DFT results

formula & space group & theory & critical temperature for superconductivity with Coulomb parameter μ* = 0.10 [K] & critical temperature for superconductivity with Coulomb parameter μ* = 0.16 [K] \\
\hline
YB2C2 & P4/mbm & r2SCAN & 4.7 & 1.4 \\
NiCuAuZn & Pmmm & PBEsol+SOC & 0.00 & 0.00 \\